Computed values

According to r²SCAN, Lu2Mo4O15 (P21/c) has a bandgap pressure coefficient αP of 4.3 meV/GPa, a calculated band gap volume deformation potential of -0.21 eV and a bulk modulus of 48.0 GPa.